According to SevenNet-l3i5 (machine-learned potential), Tl3BiF6 [Fm-3m, #225] has a unit cell volume of 938.3 Å³ and a number of formula units Z of 4.